DFT results

| compound | symmetry | functional | remark | result |
|---|---|---|---|---|
| InGeSe | R-3m | r2SCAN + spin-orbit coupling | The undoped crystal's own electrons and holes change the coefficient by 10 μV/K or more up to 10¹⁸ per cm³ at 600 K and up to 10¹⁹ at 900 K, and the second set's often at heavier doping and lower temperature too. Those values hang on the gap, and on giving electrons and holes the same relaxation time. r2SCAN usually makes a gap too narrow. HSE06 gives these bands a gap of 0.71 eV | intrinsic σ/τ along the a axis at 300 K 0.00024 ×10¹⁸ per Ω m s; intrinsic σ/τ along the a axis at 600 K 0.037 ×10¹⁸ per Ω m s; intrinsic σ/τ along the a axis at 900 K 0.24 ×10¹⁸ per Ω m s; σcc/τ at zero doping and T = 300 K 0.00050 ×10¹⁸ per Ω m s; σcc/τ at zero doping and T = 600 K 0.066 ×10¹⁸ per Ω m s; σcc/τ at zero doping and T = 900 K 0.41 ×10¹⁸ per Ω m s |
| Bi3InTe6 | R3m | r2SCAN + spin-orbit coupling | The undoped crystal's own electrons and holes change the coefficient by 10 μV/K or more up to 10¹⁹ per cm³ at 300 K, up to 10²⁰ at 600 K and up to 10²⁰ at 900 K, and the second set's often at heavier doping and lower temperature too. Those values, of which some even have their sign reversed, hang on the gap, and on giving electrons and holes the same relaxation time. r2SCAN usually makes a gap too narrow. HSE06 gives these bands a gap of 0.03 eV | intrinsic conductivity per unit relaxation time (σ/τ) at T = 300 K 0.73 ×10¹⁸ per Ω m s; intrinsic conductivity per unit relaxation time (σ/τ) at T = 600 K 2.0 ×10¹⁸ per Ω m s; intrinsic conductivity per unit relaxation time (σ/τ) at T = 900 K 3.7 ×10¹⁸ per Ω m s |